| Formula | Space group | Case | Method | Result | experimental value |
|---|---|---|---|---|---|
| Nb5V3S20 (niobium vanadium sulfide) | Cm | - | r²SCAN+rVV10 | enthalpy of formation -1.04 eV/atom | - |
| SrHf2O5 | Fddd | - | r2SCAN | enthalpy of formation -3.69 eV/atom | - |
| NaAg3Sc4S8 (sodium silver scandium sulfide) | R-3m | - | HSEsol | enthalpy of formation -1.54 eV/atom | - |
| Sr2TaNb4O9 (strontium tantalum niobium oxide) | P4/mmm | - | r2SCAN | bulk modulus B_0 199 GPa | - |
| 1T-SiTe2 | - | +2.4% uniaxial deformation along [1-100] | r²SCAN+D3(BJ) | unit cell dimension a 3.835 angstrom; c 6.711 angstrom; D_calc 5.608 g cm⁻³; average nearest-neighbour interatomic distance 2.706 angstrom; min. Si–1NN distance 2.706 angstrom; longest center-to-vertex distance in the Si coordination polyhedron 2.736 angstrom | unstrained SiTe2 (CdI2 type, P-3m1): density 4.39 g/cm³ (pycnometry) |
| Ru4PdSi5 (ruthenium palladium silicide) | P4/mmm | - | r²SCAN+SOC | calculated band-gap energy 0.00 eV | - |
| K2PuBr4Cl2 | C2/m | - | r²SCAN+U | V_zz(K) -1.03 ×10²¹ V/m²; K-site field-gradient asymmetry parameter 0.17; K NQCC (absolute value) 1.50 MHz; position of the highest-frequency peak in the potassium NQR spectrum 0.755 MHz; V_zz(Br) 9.67 ×10²¹ V/m²; Br-site field-gradient asymmetry parameter 0.41 | - |
| C12H7N3OS | Cc | - | r²SCAN + spin-orbit coupling | spin-orbit-induced spin splitting in the valence band 0.00 meV; spin-splitting energy ΔE (CB) 0.00 meV | - |
| SrCl2·2H2O | C2/c | - | r²SCAN+rVV10 and r²SCAN | most intense Raman peak 3556 1/cm; area percentage of the strongest Raman peak 25; Raman scattering efficiency S of the strongest mode 74 ×10⁻⁹ per cm per sr; total Raman efficiency S_tot 290 ×10⁻⁹ per cm per sr; average ion-clamped dielectric constant 2.72 | - |
| FrSbTeO6 | Imma | - | r2SCAN | splitting of the top two valence bands 0.00 eV | - |
| RhF5 | C2/c | - | r²SCAN+rVV10 | formation energy relative to the convex hull 39 meV atom⁻¹; E_coh per atom 3.22 eV/atom; D_calc 4.43 g cm⁻³ | RhF5 (P21/c): density 3.95 g/cm³ |
| ZrNbNiP (zirconium niobium nickel phosphide) | P21/m | - | r2SCAN | optical dielectric constant (real part, 633 nm) 6.4; dielectric loss factor ε″ at 633 nm wavelength 19 | - |
| Sc-Hf-Co compound Sc3Hf2Co2 | C2/m | - | r2SCAN | number of 3d electrons per scandium atom in filled states 1.9; DOS-weighted average of E − E_F over occupied Sc 3d states -1.48 eV; number of 5d electrons per hafnium atom in filled states 3.1; DOS-weighted average of E − E_F over occupied Hf 5d states -1.68 eV; number of 3d electrons per cobalt atom in filled states 7.9; DOS-weighted average of E − E_F over occupied Co 3d states -2.00 eV | - |
| Sr-Ca-Pd-Pt compound SrCa2Pd6Pt3 | R-3m | - | r2SCAN | number of 4d electrons per palladium atom in filled states 9.4; DOS-weighted average of E − E_F over occupied Pd 4d states -2.79 eV; number of 5d electrons per platinum atom in filled states 9.2; DOS-weighted average of E − E_F over occupied Pt 5d states -2.64 eV | - |
| Na4Sr2GeP4 | Cc | - | r²SCAN+rVV10 | splitting of the top two valence bands 0.07 eV | - |
| Ba-Sr-Ni compound Ba3SrNi | Pm-3m | - | r2SCAN | L* 82; a* coordinate in CIELAB color space -3; colour coordinate b* 6; C* 6 | - |